DFT results

1. Ga₂Pd₃Ba (P6/mmm): MACE-MPA-0 (machine-learned potential) single-crystal elastic constant C44 38.04 GPa, Poisson's ratio (Hill) 0.299, longitudinal wave velocity of the polycrystalline aggregate 3.820 km/s, shear sound speed (polycrystalline) 2.045 km/s, Debye temperature from elastic constants 251.0 K
2. ZrTiPd (P4/nmm): MACE-MPA-0 (machine-learned potential) single-crystal elastic constant C44 47.70 GPa, Poisson's ratio (Hill) 0.369, longitudinal wave velocity of the polycrystalline aggregate 4.767 km/s, shear sound speed (polycrystalline) 2.170 km/s, Debye temperature from elastic constants 277.0 K
3. Cr₂CSn (P6₃/mmc): SevenNet-0 (machine-learned potential) single-crystal elastic constant C44 45.23 GPa, Poisson's ratio (Hill) 0.380, longitudinal wave velocity of the polycrystalline aggregate 5.257 km/s, shear sound speed (polycrystalline) 2.312 km/s, Debye temperature from elastic constants 333.0 K
4. TaTi₅ (P6̄2m): EAM (force field) single-crystal elastic constant C44 32.57 GPa, Poisson's ratio (Hill) 0.369, longitudinal wave velocity of the polycrystalline aggregate 4.804 km/s, shear sound speed (polycrystalline) 2.188 km/s, Debye temperature from elastic constants 281.3 K
5. IrLaH₆ (R3̄m), using the LaCrH₆ cell parameters: DFT (PBEsol) single-crystal elastic constant C44 43.20 GPa, Poisson's ratio (Hill) 0.236, longitudinal wave velocity of the polycrystalline aggregate 4.243 km/s, shear sound speed (polycrystalline) 2.495 km/s, Debye temperature from elastic constants 396.5 K
6. Au3Mg (I4/mmm): EAM (force field) single-crystal elastic constant C44 37.05 GPa, Poisson's ratio (Hill) 0.425, longitudinal wave velocity of the polycrystalline aggregate 3.313 km/s, shear sound speed (polycrystalline) 1.193 km/s, Debye temperature from elastic constants 155.1 K
7. IrFe₃Hf₄ (P4/mmm): MACE-MPA-0 (machine-learned potential) single-crystal elastic constant C44 67.87 GPa, Poisson's ratio (Hill) 0.303, longitudinal wave velocity of the polycrystalline aggregate 4.136 km/s, shear sound speed (polycrystalline) 2.200 km/s, Debye temperature from elastic constants 290.9 K
8. NiGeO₃ (R32): SevenNet-l3i5 (machine-learned potential) single-crystal elastic constant C44 70.43 GPa, Poisson's ratio (Hill) 0.315, longitudinal wave velocity of the polycrystalline aggregate 6.934 km/s, shear sound speed (polycrystalline) 3.606 km/s, Debye temperature from elastic constants 560.1 K